Calculated properties

Be2 Ce1 N2 (I4/mmm, tetragonal)
functional: r2SCAN
total spin moment: 0.00 μB per formula unit

Au2 Cr1 Pd1 (P4/mmm, tetragonal)
functional: r2SCAN
remark: other calculations of this phase find no net moment
total spin moment: 4.26 μB per formula unit

Al1 Ca1 O4 Sb1 (Pnma, orthorhombic)
functional: r2SCAN
total spin moment: 0.00 μB per formula unit

olivine-type Li2ZnI4
functional: r²SCAN+rVV10
total spin moment: 0.00 μB per formula unit